Computed values

TiHfZn2O6 [R3]
functional: N12
unit cell volume (hexagonal axes): 319.7 Å³
number of formula units Z: 3

NaSr6NbB6O18 [R-3]
functional: r²SCAN
unit cell volume (hexagonal axes, Z = 3): 1210 Å³

Fe4Mn [P-1]
functional: MEAM (force field)
unit cell volume (5 atoms): 59.12 Å³

Mo4Hf8CN3 [P-3m1]
functional: PET-OMAD-S (machine-learned potential)
unit cell volume: 243.8 Å³
number of atoms in the cell: 16
volume per atom: 15.24 Å³

2H-SiC [P63mc]
functional: GGA-PBEsol
unit cell volume: 41.43 Å³
number of formula units Z: 2
volume per atom: 10.36 Å³

Sn2Co3 [R-3m]
functional: GGA-PBEsol
unit cell volume (hexagonal axes): 440.7 Å³
number of formula units Z: 6

CaSrNCl [R-3m]
functional: r²SCAN
unit cell volume (hexagonal axes): 501.9 Å³
number of atoms in the cell: 24

Mo4W [C2/m]
functional: EAM (force field)
unit cell volume: 157.3 Å³
number of formula units Z: 2
volume per atom: 15.73 Å³

TlOsCl6 [R-3m]
functional: GGA-PBEsol
unit cell volume (hexagonal axes, 24 atoms): 621.4 Å³

GaLaSe2 [R-3m]
functional: r²SCAN+rVV10
unit cell volume (hexagonal axes, 12 atoms): 349.4 Å³

C8H8OS2 [P21]
functional: r²SCAN+rVV10
unit cell volume: 385.7 Å³
number of atoms in the cell: 38

PtBaSi [P213]
functional: r²SCAN
unit cell volume (12 atoms): 297.6 Å³